Computed values

[DFT (LDA)] CIn2S in No. 122: conventional cell volume (16 atoms) = 322.3 Å³, volume per atom = 20.14 Å³